We ran DFT (r2SCAN) on Ti₃CAs (space group Cmcm) and found that its superconducting Tc (mu* = 0.10) is 0.16 K and its superconducting Tc (mu* = 0.16) is 0.00 K.
When MgPtZn₂ (space group I4/mmm) is calculated with PBEsol + SOC, the superconducting Tc (mu* = 0.10) is 0.00 K and the superconducting Tc (mu* = 0.16) is 0.00 K.
When B19 WIr (space group Pmma) is calculated with DFT (r2SCAN), the superconducting Tc (mu* = 0.10) is 2.3 K and the superconducting Tc (mu* = 0.16) is 0.70 K.
We ran PBEsol + SOC on IrSn2 (space group Fm-3m) and found that its superconducting Tc (mu* = 0.10) is 1.1 K and its superconducting Tc (mu* = 0.16) is 0.27 K.